{"formula": "rhombohedral B4PAsSb2", "sg": "No. 160", "case": "-1% uniaxial strain along [11-20]", "xc": "HSE06", "computed electronic band gap [eV]": 0.98}
{"formula": "monoclinic K2LaCeO4", "sg": "No. 10", "xc": "r2SCAN+U", "computed electronic band gap [eV]": 1.35}
{"formula": "cubic TaIrCo4", "sg": "No. 216", "case": "-0.75% biaxial strain in the (001) plane", "xc": "PBEsol", "computed electronic band gap [eV]": 0.00}
{"formula": "rhombohedral PbCdSe2", "sg": "No. 166", "case": "+2% uniaxial strain along [0001], other dimensions held", "xc": "HSE06", "computed electronic band gap [eV]": 1.02}
{"formula": "rhombohedral Na4Ce3MnS8", "sg": "No. 166", "xc": "r2SCAN", "computed electronic band gap [eV]": 0.00}
{"formula": "cubic Ni3TiTe4", "sg": "No. 215", "xc": "HSE06", "computed electronic band gap [eV]": 0.00}
{"formula": "monoclinic BaSn3S4", "sg": "No. 8", "xc": "DD-r2SCANH with spin-orbit coupling", "computed electronic band gap [eV]": 1.83}
{"formula": "HfTa2W8", "sg": "C2/m", "case": "+1.5% uniaxial strain along [001], other dimensions held", "xc": "HSE06", "computed electronic band gap [eV]": 0.00}
{"formula": "trigonal PbHoInBr6", "sg": "No. 163", "xc": "HSE06", "remark": "4f levels left out", "computed electronic band gap [eV]": 3.78}
{"formula": "monoclinic CaAu3Si2", "sg": "No. 12", "xc": "r2SCAN", "computed electronic band gap [eV]": 0.00}
{"formula": "rhombohedral Fe3Al3Si", "sg": "No. 166", "xc": "HSE06", "computed electronic band gap [eV]": 0.00}
{"formula": "orthorhombic NbInGa", "sg": "No. 63", "xc": "PBEsol", "computed electronic band gap [eV]": 0.00}